First-principles data

Task: estimate the DFT-r2SCAN result for SnAu (P6/mmm, #191).
Answer: cell volume V (6 atoms) 145.6 Å³

Task: estimate the DFT-r2SCAN result for Ba₂NaN (P-3m1, #164).
Answer: cell volume V (Z = 2) 292.2 Å³

Q: What does MS-B86bl give for NaSbW2O8 (I-4)?
A: The cell volume V is 319.5 Å³, the number of formula units Z is 2 and the volume per atom is 13.31 Å³.

Q: What does r2SCAN+D4 give for K2Cd(CN)4 (Fd-3m)?
A: The cell volume V (88 atoms) is 2108 Å³.

Task: estimate the optB88-vdW result for Cu₂AgMg₃ (P4/mmm, #123).
Answer: cell volume V (6 atoms) 98.21 Å³

Task: estimate the DFT-r2SCAN result for RbLaZr7O16 (R3).
Answer: cell volume V (hexagonal axes) 969.0 Å³, number of formula units Z 3 and volume per atom 12.92 Å³

Q: What does DFT-r2SCAN give for wurtzite-stannite HgCu₂SiS₄?
A: The cell volume V is 307.5 Å³ and the number of formula units Z is 2.

Task: estimate the r2SCAN+rVV10 result for AlGa₇Sb₄As₄ (P-42m, #111).
Answer: cell volume V (16 atoms) 406.6 Å³

Q: What does BEEF-vdW give for B₅N₂P₂As (I-4m2, #119)?
A: The cell volume V is 195.4 Å³ and the number of formula units Z is 2.

Task: estimate the MACE-MPA-0 (machine-learned potential) result for Ge₂SnSiO₈ (Immm, #71).
Answer: cell volume V 240.4 Å³ and number of atoms in the cell 24

Task: estimate the DFT-PBEsol result for Ni₄CoRu₂ (Imm2, #44).
Answer: cell volume V (Z = 2) 157.7 Å³ and volume per atom 11.26 Å³

Q: What does r2SCAN+rVV10 give for Y₂Lu₂C₃ (C2, #5)?
A: The cell volume V is 458.1 Å³, the number of formula units Z is 4 and the volume per atom is 16.36 Å³.

Task: estimate the r2SCAN+D3(BJ) result for Hf₄SeSTe₆ (P3m1, #156).
Answer: cell volume V 351.7 Å³ and number of formula units Z 1

Q: What does PET-OMat-S (machine-learned potential) give for PuAl4 (Imma) (remark: not the ground state)?
A: The cell volume V is 374.2 Å³ and the number of atoms in the cell is 20.

Q: What does MACE-MPA-0 (machine-learned potential) give for NiAgS₂ (P6₃/mmc, #194)?
A: The cell volume V (8 atoms) is 143.1 Å³.

Q: What does DFT-PBEsol give for barium bismuth oxyborate (C2/m, #12)?
A: The cell volume V is 423.2 Å³ and the number of atoms in the cell is 28.